1. monoclinic yttrium manganese nitride (Y$_4$MnN$_5$) in C2/m: r2SCAN density 5.91 g/cm³, energy above competing phases 11 meV/atom, cohesive energy 6.04 eV/atom